[r2SCAN+rVV10] BaCoO2 (Cmcm, no. 63) (remark: other calculations of this phase find no net moment): net moment per formula unit = 1.01 μB
[r2SCAN] MgGa3 (Pm-3m, no. 221): net moment per formula unit = 0.00 μB
[r2SCAN] NbZn (P4/mmm, no. 123): net moment per formula unit = 0.00 μB
[r2SCAN] Zr6PtBi2 (P-62m): net moment per formula unit = 0.00 μB
[r2SCAN+rVV10] RbKCuVSe4 (C2, no. 5): net moment per formula unit = 0.00 μB
[r2SCAN+rVV10] Rb2Bi2(SeO3)3F2 (Cm): net moment per formula unit = 0.00 μB
[r2SCAN+rVV10] In3ClF2 (P213, no. 198): net moment per formula unit = 0.00 μB
[HSE06] NaSr8Cu15O16 (C2/m): net moment per formula unit = 0.00 μB
[r2SCAN] Na2PtAl3O6 (R-3m, no. 166): net moment per formula unit = 0.00 μB
[PBEsol] TbScTe (P4/nmm, no. 129) (remark: 4f moments left out; the magnetic order is undecided): net moment per formula unit = 0.00 μB
[r2SCAN+rVV10] Nd2Te5 (Cmcm, no. 63) (remark: 4f moments left out): net moment per formula unit = 0.00 μB
[PBEsol] MnFeNiGa (F-43m, no. 216): net moment per formula unit = 4.01 μB
[MGGAC] Ba2LaRuO6 (R-3, no. 148) (remark: not the ground state): net moment per formula unit = 3.00 μB
[PBEsol] MoFe2B4 (Immm) (remark: other calculations of this phase find no net moment): net moment per formula unit = 1.37 μB
[r2SCAN] CuAl2S4 (Fd-3m, no. 227) (remark: the magnetic order is undecided): net moment per formula unit = 0.00 μB
[HSE06] FePdNi (I4mm, no. 107): net moment per formula unit = 4.43 μB
[rev-vdW-DF2] Ge2Sb2Te5 (P3m1): net moment per formula unit = 0.00 μB
[r2SCAN] MnAl2Ge (P4/nmm, no. 129): net moment per formula unit = 0.00 μB
[r2SCAN] Mg2AgIn (P4/mmm, no. 123): net moment per formula unit = 0.00 μB
[PBE] Re2Co4TlGa (R-3m, no. 166) (remark: not the ground state): net moment per formula unit = 3.72 μB
[r2SCAN+rVV10] PbTb2Te4 (P2/m, no. 10) (remark: 4f moments left out): net moment per formula unit = 0.00 μB
[r2SCAN+rVV10] Cu3PS4 (P-43m, no. 215): net moment per formula unit = 0.00 μB
[r2SCAN] CaLa3In2 (Pmma, no. 51): net moment per formula unit = 0.98 μB
[r2SCAN] cubic quadruple perovskite SrMn7O12: net moment per formula unit = 27.0 μB
[PBEsol] RuPtNi2Ge2 (P4mm, no. 99): net moment per formula unit = 0.18 μB
[r2SCAN] Li2Zr3Ta2C4N2 (P-3m1, no. 164): net moment per formula unit = 0.00 μB
[r2SCAN+rVV10] g-C3N4 (P-6m2, no. 187): net moment per formula unit = 0.00 μB
[r2SCAN] Sc4NiSb4 (P-1, no. 2): net moment per formula unit = 0.00 μB
[r2SCAN] Pt9ZnAl17 (I-4m2, no. 119): net moment per formula unit = 0.00 μB
[r2SCAN] CrTeS (F-43m): net moment per formula unit = 0.00 μB
[LDA] CoFe (C2/m, no. 12): net moment per formula unit = 0.00 μB
[r2SCAN] Zr6Ti12O (R-3m, no. 166): net moment per formula unit = 0.00 μB